DFT results

compound  space group  case  method  strain normal to the (001) plane [%]
Sc2OS2  P4/nmm  +3.6% biaxial strain in the (001) plane  DFT-r2SCAN  -2.105
CaZnGa2Al  I-4m2  +3% biaxial strain in the (001) plane  DFT-r2SCAN  -1.305
CuAl2-type Ta2Ni  #140  under biaxial strain of -1.5% in the (001) plane  DFT-r2SCAN  1.037